| formula | symmetry | case | theory | remark | result |
|---|---|---|---|---|---|
| La2Ir4Ge3Sb | P-4m2, no. 115 | - | r2SCAN | - | volume-normalized absorption cross section of a small nanosphere in water (400–700 nm) 16 μm²/μm³; volume-normalized absorption cross section of a small nanosphere in water (700–1350 nm) 5.7 μm²/μm³ |
| Ti2NiIr2AuAl2 | P-4m2 | - | r2SCAN | - | magnetization 0.10 T; Fermi-level spin polarization 37 % |
| monoclinic zirconium dioxide | - | interstitial Mo (Mo_i) | r2SCAN with HSE06 band edges | further charges may be stable | transition level ε(2+/3+) measured from the VBM 2.77 eV; transition level ε(2+/3+) measured down from the CBM 2.44 eV; transition level ε(+/2+) measured from the VBM 3.37 eV; transition level ε(+/2+) measured down from the CBM 1.84 eV; transition level ε(0/+) measured from the VBM 4.10 eV; transition level ε(0/+) measured down from the CBM 1.10 eV |
| CoSn2 on SiGe(001) | - | - | r2SCAN with HSE06 band edges | this method failed its lab check | Schottky barrier to the conduction band 0.79 eV; Schottky barrier to the valence band 0.24 eV |
| elpasolite Cs2NaBiF6 | Fm-3m, no. 225 | - | r2SCAN + spin-orbit coupling | - | VB spin splitting 0.00 meV; valence-band spin-splitting coefficient α 0.00 eV Å; conduction-band split-off energy 1.61 eV; conduction-band spin splitting 0.00 meV; spin-splitting strength α in the conduction band 0.00 eV Å |
| La4MgZn | P4/mmm, no. 123 | - | r2SCAN | - | volume-normalized absorption cross section of a small nanosphere in water (400–700 nm) 18 μm²/μm³; volume-normalized absorption cross section of a small nanosphere in water (700–1350 nm) 4.7 μm²/μm³ |
| CaLu2O4 | Pnma, no. 62 | La replacing Ca (La_Ca), optimal growth conditions for forming the defect | r2SCAN with HSE06 band edges | further charges may be stable | midgap formation energy -1.57 eV |
| Li2FeI4 | P-42m, no. 111 | - | r2SCAN | - | calculated minimum direct energy gap 0.97 eV |
| TlH3Cl6 | R3m | - | r2SCAN+rVV10 | - | E_f -0.67 eV per atom |
| AcCdBiO | P4/nmm, no. 129 | - | r2SCAN+rVV10 | - | mean Bader atomic volume of actinium 24.3 Å^3; mean Bader atomic volume of cadmium 22.4 Å^3; mean Bader atomic volume of bismuth 38.1 Å^3; mean Bader atomic volume of oxygen 15.0 Å^3 |
| half-Heusler VRuSb | F-43m | C on Sb's site, in the growth that favours it most | r2SCAN with HSE06 band edges | - | defect formation energy of the +2 charge state for E_F at the valence band edge 3.35 eV; defect formation energy of the -1 charge state for E_F at the valence band edge 6.01 eV |
| Rh4CuAl3 | R-3m, no. 166 | - | PET-MAD-S 1.6 (machine-learned potential) | - | C44 98.29 GPa; Poisson's ratio (Voigt–Reuss–Hill average) 0.270; longitudinal sound speed in the polycrystalline material 6.078 km s⁻¹; speed of sound (shear waves, polycrystal) 3.412 km s⁻¹; Debye temperature from elastic constants 479.1 K |